{"compound": "orthorhombic lutetium manganese silicide (Lu2MnSi4)", "space_group": "Amm2, orthorhombic", "method": "r2SCAN", "unit-cell volume [Å³]": 241.2, "number of atoms in the cell": 14, "volume per atom [Å³]": 17.23}